We ran r²SCAN on As2OSr4 [No. 139] and found that its conventional cell volume is 384.4 Å³ and its number of atoms in the cell is 14.
We ran MACE-MPA-0 (machine-learned potential) on YLuTaNbO8 [P2] and found that its conventional cell volume (Z = 1) is 148.9 Å³.
When GaAl3N3P [Amm2] is calculated with GGA-PBEsol, the conventional cell volume (Z = 2) is 204.0 Å³.
We ran r²SCAN on Pt2Ni2AgRu3 [I4mm] and found that its conventional cell volume is 218.0 Å³ and its number of atoms in the cell is 16.
When ordered Sc0.6Ga0.2Al0.2N [No. 160] is calculated with r²SCAN, the conventional cell volume (hexagonal axes) is 390.1 Å³, the number of atoms in the cell is 30 and the volume per atom is 13.00 Å³.
When IO2Ta [No. 63] is calculated with optB86b-vdW, the conventional cell volume is 307.4 Å³ and the number of atoms in the cell is 16.
We ran r²SCAN on Li2S3Si [No. 36] and found that its conventional cell volume (24 atoms) is 469.7 Å³.
When herzenbergite (stannous sulfide) is calculated with rev-vdW-DF2, the conventional cell volume (8 atoms) is 197.0 Å³.
We ran GGA-PBEsol on Ge4SSn2Te5 [No. 6] and found that its conventional cell volume (Z = 1) is 326.6 Å³.
We ran r²SCAN on SrNi5P2 [Immm] and found that its conventional cell volume (Z = 2) is 217.4 Å³ and its volume per atom is 13.59 Å³.
We ran r²SCAN on rubidium auride [No. 221] and found that its conventional cell volume (2 atoms) is 68.76 Å³.
We ran optPBE-vdW on AgCu2Ni [No. 25] and found that its conventional cell volume is 53.31 Å³ and its number of atoms in the cell is 4.
When Cu3Pt2RhTe6 [No. 162] is calculated with r2SCAN+D4, the conventional cell volume (Z = 2) is 513.4 Å³.
We ran revPBE on fluorite-type NbH2 [Fm-3m] and found that its conventional cell volume (Z = 4) is 95.13 Å³ and its volume per atom is 7.927 Å³.
We ran GGA-PBEsol on Cd2N2Zn [No. 139] and found that its conventional cell volume (Z = 2) is 144.7 Å³.
When As2In3Sb [No. 156] is calculated with LAK, the conventional cell volume (6 atoms) is 194.6 Å³.